Calculated properties

Q: What does r2SCANh give for Ba8Zn15GeO24 (Fmm2)?
A: The volume of the unit cell is 2573 Å³ and the number of formula units Z is 4.

Task: estimate the PET-OMAD-S (machine-learned potential) result for monoclinic ZrO2.
Answer: volume of the conventional unit cell 139.3 Å³ and number of formula units Z 4

Q: What does DFT-r2SCAN give for intermetallic Zr7Ta (#225)?
A: The cell volume is 720.6 Å³, the number of atoms in the cell is 32 and the volume per atom is 22.52 Å³.

Q: What does r2SCAN+rVV10 give for lithium thallium barium telluride (LiTlBa2Te3) (#64)?
A: The unit cell volume is 2065 Å³ and the number of atoms in the cell is 56.

Task: estimate the DFT-PBE result for WRu2Co (P4/mmm).
Answer: unit cell volume 53.95 Å³ and number of formula units Z 1

Q: What does DFT-PBEsol give for LiNbO3-type LiTaO3?
A: The volume of the conventional unit cell (hexagonal axes, 30 atoms) is 315.8 Å³ and the volume per atom is 10.53 Å³.

Q: What does r2SCAN+rVV10 give for Rb2TeSe2 (#36)?
A: The unit cell volume (20 atoms) is 689.8 Å³ and the volume per atom is 34.49 Å³.

Task: estimate the DFT-r2SCAN result for niobium vanadium silicide (Nb4VSi3) (#140).
Answer: volume of the conventional unit cell (Z = 4) 490.2 Å³

Task: estimate the PET-OMat-S (machine-learned potential) result for AlInGa2P3Sb (#6).
Answer: conventional cell volume 388.8 Å³ and number of formula units Z 2

Task: estimate the DFT-r2SCAN result for SrAl2B2O7 (#155).
Answer: unit cell volume (hexagonal axes, Z = 3) 503.0 Å³

Task: estimate the DFT-r2SCAN result for yttrium silver oxide (YAgO2) (#194).
Answer: unit cell volume (8 atoms) 131.9 Å³ and volume per atom 16.48 Å³

Task: estimate the PET-OMat-S+D3(BJ) (machine-learned potential) result for hafnium zirconium titanium oxide (HfZr2TiO8) (#111).
Answer: cell volume 130.2 Å³ and number of formula units Z 1

Task: estimate the DFT-r2SCAN result for Ni3B (Pnma).
Answer: unit cell volume (16 atoms) 146.6 Å³

Q: What does DFT-PBEsol give for TbPO4 (#141)?
A: The unit-cell volume (Z = 4) is 288.2 Å³.

Task: estimate the r2SCAN+D3(BJ) result for C5H5ClISb (P21/m).
Answer: volume of the conventional unit cell (Z = 2) 450.9 Å³ and volume per atom 17.34 Å³

Task: estimate the r2SCAN+U+rVV10 result for CuNbO3 (C2/m).
Answer: volume of the unit cell 530.4 Å³, number of atoms in the cell 40 and volume per atom 13.26 Å³

Q: What does DFT-PBEsol give for yttrium gold oxide (YAuO2) (#166)?
A: The unit cell volume (hexagonal axes, 12 atoms) is 194.0 Å³.

Task: estimate the DFT-PBEsol result for tantalum nickel silicide (TaNi6Si) (#123).
Answer: cell volume V (Z = 1) 89.23 Å³

Q: What does DFT-PBEsol give for Mg4Zn2S4TeSe (Cm)?
A: The unit cell volume (24 atoms) is 562.3 Å³.

Q: What does PET-OMat-S (machine-learned potential) give for Ga2Al2Te5Se (#1)?
A: The volume of the unit cell (10 atoms) is 318.5 Å³ and the volume per atom is 31.85 Å³.

Q: What does DFT-r2SCAN give for hafnium molybdenum niobium nitride (Hf3MoNb2N6) (#164)?
A: The unit cell volume (Z = 1) is 132.6 Å³ and the volume per atom is 11.05 Å³.

Q: What does DFT-r2SCAN give for intermetallic NaAuBi (#216)?
A: The cell volume is 308.6 Å³, the number of atoms in the cell is 12 and the volume per atom is 25.72 Å³.

Task: estimate the SevenNet-l3i5 (machine-learned potential) result for K2MgH4 (I4/mmm).
Answer: cell volume 222.0 Å³ and number of atoms in the cell 14

Task: estimate the DFT-PBEsol result for NbWO5 (Amm2).
Answer: unit cell volume (14 atoms) 188.4 Å³

Q: What does DFT-r2SCAN give for intermetallic W5AuBi (#99)?
A: The volume of the unit cell (77 atoms) is 1432 Å³.

Task: estimate the r2SCAN+rVV10 result for strontium yttrium oxide (Sr3Y2O6) (#164).
Answer: conventional cell volume 169.0 Å³ and number of atoms in the cell 11

Task: estimate the HSEsol result for thenardite (Na2SO4) (#70).
Answer: unit cell volume (56 atoms) 693.3 Å³

Task: estimate the r2SCAN+U result for double perovskite Ba2MgWO6 (#225).
Answer: unit cell volume 534.4 Å³ and number of atoms in the cell 40

Task: estimate the DFT-r2SCAN result for tetragonal CaWO4.
Answer: unit cell volume 311.8 Å³ and number of formula units Z 4

Task: estimate the DFT-r2SCAN result for intermetallic Ta2Zn (#69).
Answer: cell volume 202.1 Å³ and number of formula units Z 4

Task: estimate the DFT-r2SCAN result for indium aluminum arsenide (In5AlAs6) (#156).
Answer: unit cell volume 330.1 Å³ and number of formula units Z 1

Task: estimate the r2SCAN+SOC result for intermetallic Ta2Mo3W (#65).
Answer: unit-cell volume (12 atoms) 196.0 Å³ and volume per atom 16.33 Å³